When tetragonal MoAg (space group P4/nmm, No. 129) is calculated with r2SCAN, the cell volume V is 66.75 Å³ and the number of formula units Z is 2.
We ran r²SCAN+rVV10 on rhombohedral BiPoF (space group R3m, No. 160) and found that its cell volume V (hexagonal axes, 9 atoms) is 270.7 Å³.
We ran r2SCAN on Y2ScGe2 (space group P4/mbm) and found that its cell volume V (10 atoms) is 229.3 Å³.
When monoclinic Rb2Si2Se5 (space group C2/c, No. 15) is calculated with PET-OMat-S (machine-learned potential), the cell volume V is 2578 Å³ and the number of atoms in the cell is 72.
When La2Si2N4S (space group P21) is calculated with PBEsol, the cell volume V (18 atoms) is 271.4 Å³ and the volume per atom is 15.08 Å³.
We ran SevenNet-l3i5 (machine-learned potential) on ScPd7Ge2 (space group I4/mmm) and found that its cell volume V is 333.1 Å³, its number of atoms in the cell is 20 and its volume per atom is 16.66 Å³.
When CaYGa2As3 (space group P3m1) is calculated with r²SCAN+rVV10, the cell volume V is 163.8 Å³ and the number of formula units Z is 1.
We ran r2SCAN on rhombohedral Li3SrNbN3 (space group R-3, No. 148) and found that its cell volume V (hexagonal axes, Z = 6) is 641.8 Å³.
We ran r²SCAN+rVV10 on tetragonal Zn2InGa (space group P4/mmm, No. 123) and found that its cell volume V is 71.29 Å³ and its number of formula units Z is 1.
We ran r2SCAN on V3W3Si2 (space group R32) and found that its cell volume V (hexagonal axes) is 329.8 Å³ and its number of formula units Z is 3.
We ran rSCAN on hcp Al (space group P63/mmc, No. 194) and found that its cell volume V (2 atoms) is 32.23 Å³ and its volume per atom is 16.12 Å³.
We ran r2SCAN on hexagonal Ta3Co2In3 (space group P-62m, No. 189) and found that its cell volume V (8 atoms) is 136.6 Å³ and its volume per atom is 17.08 Å³.
When rhombohedral Na2Ba2Mg15 (space group R-3m, No. 166) is calculated with r²SCAN+rVV10, the cell volume V (hexagonal axes) is 1557 Å³, the number of atoms in the cell is 57 and the volume per atom is 27.31 Å³.
When tetragonal Cd2SiS4 (space group I-42m, No. 121) is calculated with r²SCAN+rVV10, the cell volume V (Z = 2) is 338.9 Å³.
We ran r2SCAN on rhombohedral PbZrO3 (space group R3m) and found that its cell volume V (hexagonal axes) is 221.2 Å³ and its number of formula units Z is 3.
We ran r2SCAN on rhombohedral Y4Al3Cr3F30 (space group R-3, No. 148) and found that its cell volume V (hexagonal axes, Z = 3) is 1642 Å³.
We ran r2SCAN on tetragonal DyCuPb (space group P4/nmm, No. 129) and found that its cell volume V (6 atoms) is 153.7 Å³ and its volume per atom is 25.62 Å³.
We ran r2SCAN on HfNbS4 (space group P2/m) and found that its cell volume V is 130.7 Å³, its number of atoms in the cell is 6 and its volume per atom is 21.79 Å³.
We ran r²SCAN+rVV10 on hexagonal SnVS2 (space group P-6m2, No. 187) and found that its cell volume V is 76.80 Å³ and its number of formula units Z is 1.
When alpha-TiPt is calculated with PET-OMat-S (machine-learned potential), the cell volume V is 62.68 Å³ and the number of formula units Z is 2.
We ran SOGGA on rhombohedral Ba2RhCu2 (space group R-3m, No. 166) and found that its cell volume V (hexagonal axes, Z = 3) is 443.7 Å³.
We ran r2SCAN on orthorhombic Tc2Si (space group Pnma, No. 62) and found that its cell volume V is 162.4 Å³, its number of atoms in the cell is 12 and its volume per atom is 13.53 Å³.
We ran MACE-MPA-0 (machine-learned potential) on rhombohedral NiPd (space group R-3m, No. 166) and found that its cell volume V (hexagonal axes, 6 atoms) is 80.32 Å³.
We ran AM05 on RbKZnGe (space group Amm2) and found that its cell volume V is 520.9 Å³, its number of atoms in the cell is 16 and its volume per atom is 32.55 Å³.